DFT results

ordered Cs0.25Rb0.25K0.5I (No. 10) / r2SCAN+rVV10 / energy above hull 17 meV/atom / cohesive energy 2.87 eV/atom / density 3.50 g/cm³ / formation energy with spin-orbit coupling -1.694 eV/atom
A15 W(111)/rhombohedral InSe(0001) / r2SCAN+rVV10 / shortest distance across 2.55 Å / interface dipole -0.73 eV
CaNiPd3O8 (No. 166) / r2SCAN+U / isochoric specific heat at 298 K 0.437 J/(g K)
(001) Mn2CoSi surface (No. 119) / DFT-r2SCAN / surface energy 1.96 J/m2
Nb2VSe2S4 (No. 156) / r2SCAN+rVV10 / mean Bader charge (Nb) 1.73 e / mean Bader charge (V) 1.36 e / mean Bader charge (Se) -0.67 e / mean Bader charge (S) -0.87 e
P6/mmm VB2(10-12) on I-42d AgAlTe2(110) / r2SCAN+rVV10 (remark: this method failed a lab check: work of separation) / work of separation 1.96 J/m²
Pd8Ga2Al (No. 71) / DFT-r2SCAN / nearest neighbours (Pd–Ga) 2.58 Å / nearest neighbours (Pd–Al) 2.61 Å
KFe4HC13O13 (No. 9), Mössbauer hyperfine parameters of 57Fe / r2SCAN+rVV10 / mean isomer shift against α-iron -0.19 mm/s
Hf2N2S (No. 71), -2.4% uniaxial strain parallel to [010] / DFT-PBEsol / lattice constant a 3.514 Å / lattice constant b 4.024 Å / lattice constant c 11.47 Å / density 8.539 g/cm³ / mean distance to the nearest neighbour 2.207 Å / shortest distance from Hf to its first shell of neighbours 2.098 Å
Sr2RhSn8 (No. 123) / DFT-r2SCAN / resistivity times mean free path along worst axis 46.4 ×10⁻¹⁶ Ω m²
Mg2ZnSeS2 (Cmc21), Mg vacancy / r2SCAN with HSE06 band edges / emission width at 300 K (electron capture at charge -1) 0.40 eV
nickel trialuminide (No. 47) / DFT-PBEsol / density of states within about 0.2 eV of the Fermi level 0.407 states/eV per atom / shear modulus (Hill average) 40.59 GPa / Young's modulus (Hill average) 109.2 GPa / Poisson's ratio (Hill average) 0.344 / longitudinal speed of sound in a polycrystal 6.396 km/s / transverse speed of sound in a polycrystal 3.115 km/s [experiment: NiAl3 (Pnma): Young's modulus 143 GPa]
TlCdIBr2 (P21/m) / DFT-HSE06 / calculated band gap 3.45 eV
L12 PtNi3 (No. 221), FM state / RPA@PBEsol (remark: doubtful: it includes the strain energy of another functional's geometry) / formation energy -0.09 eV/atom
SrCrF5 (No. 15) / r2SCAN+U / calculated least direct gap 3.27 eV
Rb2CuVS4 (Fddd) / DFT-r2SCAN / calculated least direct gap 1.74 eV
defect chalcopyrite cobalt thiogallate / DFT-HSE06 / largest spin moment on one atom 2.588 μB
AgIn3As2Se2 (Fmm2) / r2SCAN+rVV10 / bulk modulus 56 GPa
ordered Sr0.5Ca0.5F2 (No. 166) / DFT-r2SCAN / energy above hull 15 meV/atom / cohesive energy 5.46 eV/atom / density 3.81 g/cm³
YbCu3Fe4O12 (No. 204) / r2SCAN+U / magnetic moment 0.00 μB/atom
Pt(111)/HfSi2(021) / r2SCAN+rVV10 / work of separation 4.42 J/m² / shortest distance across 2.25 Å / contact potential 0.983 eV
CdI2-type germanium diiodide / r2SCAN+U+rVV10 / barrier to sliding 1.27 meV/Å² / barrier to sliding, at the harder gap if there are two 1.27 meV/Å²
RhTaO4 (No. 65) / DFT-r2SCAN / density 8.63 g/cm³ / cohesive energy 6.27 eV/atom / states at Fermi level 0.038 per eV per atom
CuZn5S5I (No. 26) / r2SCAN+rVV10 / volume 20.6 Å³/atom
ordered K2Si0.5Ge0.5P2 (No. 23), +2% uniaxial strain parallel to [001] / DFT-r2SCAN / energy relative to the unstrained cell 1.392 meV/atom / uniaxial stress, positive in tension 0.785 GPa
C7H6BFO2 (No. 2) / r2SCAN+rVV10 / formation energy -0.52 eV/atom
MoIr2Cu (No. 139) / DFT-r2SCAN / lowest optical phonon at the zone centre (negative if imaginary) 141.5 cm⁻¹
SrCaAuN (No. 63) / DFT-r2SCAN / formation energy -0.87 eV/atom
NbIrS4 (Pmn21), (001) surface, ending in 2 S over 2 S and Nb2Ir2, from the bulk band edges / r2SCAN+rVV10 / surface electron affinity 5.51 eV
LiFeN (No. 31) / DFT-PBEsol / formation energy -0.48 eV/atom
amorphous Ga0.6Ta0.4O1.9 on Si / r2SCAN with hybrid band edges (remark: a learned potential made the glass; this method failed its lab check) / electron barrier 0.571 eV / hole barrier 4.204 eV
La9Ru4In5 (No. 139) / DFT-r2SCAN / shear modulus 22.6 GPa / Young's modulus 59.5 GPa / Poisson ratio 0.32 / density 7.47 g/cm³ / hydrostatic bulk modulus 53.3 GPa / universal anisotropy index 1.3